First-principles data

## In2TeS2 [I41md], holes
r2SCAN + SOC results
Seebeck coefficient at 900 K (doping 1e+18 per cm³): 787 μV/K
Seebeck coefficient at 900 K (doping 1e+19 per cm³): 588 μV/K
Seebeck coefficient at 900 K (doping 1e+20 per cm³): 390 μV/K
Seebeck coefficient at 900 K (doping 1e+21 per cm³): 195 μV/K

## Pd₂Pb₃ [P6₃/mmc]
PET-OMAD-S (machine-learned potential) results
remark: without LO-TO splitting
highest zone-center phonon frequency: 147 cm⁻¹